According to GGA-PBE, CuW₂ in Fm3̄m has a unit cell volume (Z = 4) of 196.9 Å³ and a volume per atom of 16.41 Å³.
According to r2SCAN+rVV10, BiZrCl2 in P-1 has a unit cell volume of 214.0 Å³, a number of atoms in the cell of 8 and a volume per atom of 26.75 Å³.
According to r²SCAN, Co₂Al₃ in P3̄m1 has a unit cell volume (Z = 1) of 66.76 Å³ and a volume per atom of 13.35 Å³.
According to r²SCAN, Hf2Ta4Rh5Ir2Sb7 in P1 has a unit cell volume of 414.8 Å³ and a number of formula units Z of 1.
According to PET-MAD-S 1.6 (machine-learned potential), Li2PdIn in F-43m has a unit cell volume of 256.6 Å³ and a number of atoms in the cell of 16.
At the rVV10 level, VSSe in P3m1 shows a unit cell volume (12 atoms) of 233.4 Å³ and a volume per atom of 19.45 Å³.
According to r2SCAN-L, InAu₆Sr₂ in Fm3̄m has a unit cell volume of 880.6 Å³ and a number of formula units Z of 4.
According to GGA-PBEsol, PbAl₈ in I4/mmm has a unit cell volume (Z = 2) of 325.6 Å³.
At the PET-OMat-S (machine-learned potential) level, rhombohedral Al₄C₃ in R3̄m shows a unit cell volume (hexagonal axes) of 244.8 Å³ and a number of atoms in the cell of 21.
According to r²SCAN, ZnNaN in F4̄3m has a unit cell volume of 146.6 Å³, a number of atoms in the cell of 12 and a volume per atom of 12.22 Å³.
According to GGA-PBE, Al2Cd in I4/mmm has a unit cell volume (6 atoms) of 113.7 Å³.
According to GGA-PBE, Sc₃BN₄ in Amm2 has a unit cell volume (Z = 2) of 180.5 Å³.
According to r²SCAN, half-Heusler TaFeSb in F-43m has a unit cell volume (Z = 4) of 206.9 Å³ and a volume per atom of 17.24 Å³.
According to rigid-ion Morse (force field), CaZn6O7 in Imm2 has a unit cell volume of 346.2 Å³ and a number of formula units Z of 2.
At the WC level, Sn in P63/mmc shows a unit cell volume of 278.0 Å³, a number of atoms in the cell of 8 and a volume per atom of 34.75 Å³.
At the GGA-PBE level, MnCuO₂ in P1̄ shows a unit cell volume (Z = 1) of 47.35 Å³.
According to GGA-PBEsol, PbSn₃Ag₄Ba₂ in P4̄m2 has a unit cell volume of 262.9 Å³ and a number of atoms in the cell of 10.
According to r²SCAN, MnCa₂O₄ in I4/mmm (remark: not the ground state) has a unit cell volume of 162.2 Å³ and a number of atoms in the cell of 14.
At the GFN1-xTB (tight binding) level, Ga7AlSb2As6 in R3 shows a unit cell volume (hexagonal axes, 48 atoms) of 1089 Å³ and a volume per atom of 22.69 Å³.
At the r2SCAN+rVV10 level, Li₂Si₂O₅ in Ccc2 shows a unit cell volume of 401.8 Å³, a number of formula units Z of 4 and a volume per atom of 11.16 Å³.
According to r2SCAN+U, Co₂Cs₃F₁₀ in Pm has a unit cell volume of 345.9 Å³ and a number of formula units Z of 1.
According to MACE-MPA-0+D3(BJ) (machine-learned potential), Ti₂ZrSrBa₂O₉ in P3̄m1 has a unit cell volume (Z = 1) of 199.8 Å³.
According to PET-OMat-S+D3(BJ) (machine-learned potential), NaSbTe2 in P4mm has a unit cell volume (4 atoms) of 120.5 Å³ and a volume per atom of 30.13 Å³.
According to PBE0, Hf₇Sr₂O₁₆ in R3̄ has a unit cell volume (hexagonal axes, 75 atoms) of 939.0 Å³.
According to r²SCAN, CuSrSb₂O₅ in P3̄ has a unit cell volume (54 atoms) of 833.8 Å³.
At the r2SCAN+D3(BJ) level, Zn₂Sr in Cmmm (remark: doubtful: the cell's symmetry or starting geometry may have kept it from a lower structure) shows a unit cell volume (Z = 2) of 146.2 Å³.
At the r²SCAN level, ZnAuPdLi in F4̄3m shows a unit cell volume (Z = 4) of 226.9 Å³.
At the GGA-PBEsol level, Mo₃ZrHf₂N₆ in P6̄2m shows a unit cell volume (12 atoms) of 129.4 Å³.
At the r²SCAN level, MnLuOTe₂ in C2/m shows a unit cell volume of 440.0 Å³ and a number of formula units Z of 4.
At the r²SCAN level, SnHfBaTe₅ in C2/m shows a unit cell volume of 1229 Å³, a number of atoms in the cell of 32 and a volume per atom of 38.41 Å³.
At the GGA-PBE level, RuNiGe2 in Pmn21 shows a unit cell volume of 115.6 Å³ and a number of formula units Z of 2.
According to PBEsol0, PdSrS in I4₁md has a unit cell volume (12 atoms) of 249.6 Å³.